At the r2SCAN+rVV10 level, C7H8O3S (space group P212121) shows an E(VB) − E(VB−1) of 0.00 eV.
At the r²SCAN level, Pt9In2Sn (space group P4/mmm) shows a dNN(Pt–In) of 2.83 Å, a minimum Pt–Pt interatomic distance of 2.84 Å and a dNN(Pt–Sn) of 2.84 Å.